HfTiZn in #123; r2SCAN meta-GGA; interband ε2 (0.5 eV): 28; interband ε2 (0.75 eV): 21; interband ε2 (1 eV): 26; interband ε2 (1.25 eV): 25; interband ε2 (1.5 eV): 25; interband ε2 (2 eV): 28
CaY2Ga6 in P6/mmm; r2SCAN meta-GGA; interband ε2 (0.5 eV): 38; interband ε2 (0.75 eV): 20; interband ε2 (1 eV): 17; interband ε2 (1.25 eV): 14; interband ε2 (1.5 eV): 13; interband ε2 (2 eV): 17
Ni<sub>9</sub>CuGe<sub>2</sub> in #123; r2SCAN meta-GGA; interband ε2 (3 eV): 9.5; interband ε2 (5 eV): 7.8
MnSi2 in P4/mmm; r2SCAN meta-GGA; interband ε2 (3 eV): 11; interband ε2 (5 eV): 20
Mg<sub>4</sub>Zn<sub>2</sub>Al in #166; r2SCAN meta-GGA; interband ε2 (3 eV): 8.2; interband ε2 (5 eV): 1.4
Ta<sub>2</sub>Nb<sub>3</sub>C<sub>4</sub> in #12; r2SCAN meta-GGA; interband ε2 (3 eV): 16; interband ε2 (5 eV): 11
AgSb4Se7 in P-3m1; r2SCAN+rVV10; interband ε2 (0.5 eV): 23; interband ε2 (0.75 eV): 16; interband ε2 (1 eV): 6.4; interband ε2 (1.25 eV): 9.0; interband ε2 (1.5 eV): 11; interband ε2 (2 eV): 20
Ba3CaPt in Pm-3m; r2SCAN meta-GGA; interband ε2 (3 eV): 6.0; interband ε2 (5 eV): 3.2